{"formula": "MnSi3V12", "sg": "Pmmm, orthorhombic", "xc": "r2SCAN", "ΔE_f [eV/atom]": -0.4}
{"formula": "tantalum(V) chloride (TaCl5)", "sg": "C2/m, monoclinic", "xc": "PBE0", "ΔE_f [eV/atom]": -1.5, "measured": "formation enthalpy -859.8 kJ/mol (298 K)"}
{"formula": "BaSnTe2", "sg": "R-3m, rhombohedral", "xc": "r²SCAN+rVV10", "ΔE_f [eV/atom]": -1.1}
{"formula": "CrK3Pu2S6", "sg": "C2/m, monoclinic", "xc": "r2SCAN", "ΔE_f [eV/atom]": -1.7}